First-principles data

| formula | method | remark | result |
|---|---|---|---|
| MoB₂ (101̄1) (R3̄m)/Lu₂O₃ (100) (Ia3̄) interface | r²SCAN+rVV10 | this method failed a lab check: work of separation | work of separation 2.52 J/m2 |
| Ta(110) on ZrO2-ended BaZrO3(001) (cubic perovskite structure) | r²SCAN+rVV10 | this method failed a lab check: a work of adhesion's change between two substrates | work of separation 1.84 J/m2; metal–substrate work of adhesion W_a (not exceeding 2σ_metal) 1.84 J/m2; Young contact angle θ_Y 111 ° |
| BaMoO₃ (100) (Pm3̄m)/HfSiO₄ (110) (I4₁/amd) interface | r²SCAN+rVV10 | this method failed a lab check: work of separation | work of separation 1.12 J/m2 |
| TiN (001)–baddeleyite-structured ZrO₂ (111) interface | r²SCAN+rVV10 | this method failed a lab check: a work of adhesion's change between two substrates | work of separation 0.85 J/m2; metal–substrate work of adhesion W_a (not exceeding 2σ_metal) 0.85 J/m2; Young contact angle θ_Y 121 ° |
| InSe (0001) (R3m)/La₄Ti₃O₁₂ (011̄2) (R3̄) interface | r²SCAN+rVV10 | - | work of separation 0.34 J/m2; minimum interfacial distance 3.19 Å; interface dipole 0.35 eV |
| ZrRu (100) (Pm3̄m)/Ga₂O₃ (011̄2) (R3̄c) interface | r²SCAN+rVV10 | this method failed a lab check: work of separation | work of separation 3.14 J/m2 |
| La₂O₂S (0001) (P3̄m1)/Ge₄As₂Te₇ (0001) (R3̄m) interface | r²SCAN+rVV10 | - | work of separation 0.444 J/m2; minimum interfacial distance 3.20 Å; interface dipole -0.312 eV |
| HfO₂ (111) (Fm3̄m)/BaHCl (001) (P4/nmm) interface | r²SCAN+rVV10 | - | work of separation 0.54 J/m2; minimum interfacial distance 2.66 Å; interface dipole 0.11 eV |
| Ti₃SiC₂ (0001) (P6₃/mmc)/WP₂ (010) (Cmc2₁) interface | r²SCAN+rVV10 | - | work of separation 3.58 J/m2; minimum interfacial distance 2.29 Å; contact potential across the interface -0.20 eV |
| TaSi₂ (101̄0) (P6₄22)/Sn (100) (I4₁/amd) interface, fit 2 | r²SCAN+rVV10 | - | work of separation 2.06 J/m2; minimum interfacial distance 2.78 Å; contact potential across the interface -0.103 eV |
| NiS (112̄0) (R3m)/RbLuS₂ (101̄4) (R3̄m) interface | r²SCAN+rVV10 | this method failed a lab check: work of separation | work of separation 0.575 J/m2 |
| I4/mmm Ba2PbO4(001) on I-43m Ca4Al6O13(100) | r²SCAN+rVV10 | - | work of separation 1.16 J/m2; minimum interfacial distance 1.78 Å; interface dipole -0.967 eV |
| CdS (110) (F4̄3m)/ScAlN₂ (010) (Pmc2₁) [wurtzite (10-10)] interface | r²SCAN+rVV10 | - | work of separation 1.46 J/m2; minimum interfacial distance 2.16 Å; interface dipole 1.87 eV |
| PtSn₂ (110) (Fm3̄m)/Ti₅Si₃ (101̄0) (P6₃/mcm) interface | r²SCAN+rVV10 | - | work of separation 2.85 J/m2; minimum interfacial distance 2.34 Å; contact potential across the interface 0.726 eV |
| RuTe₂ (110) (Pa3̄)/GaP (110) (F4̄3m) interface | r²SCAN+rVV10 | - | work of separation 1.14 J/m2; minimum interfacial distance 2.47 Å; interface dipole -0.46 eV |
| ZnSnSb₂ (110) (I4̄2d)/BiCuS₂ (100) (Pnma) interface | r²SCAN+rVV10 | - | work of separation 0.67 J/m2; minimum interfacial distance 2.29 Å; interface dipole 0.70 eV |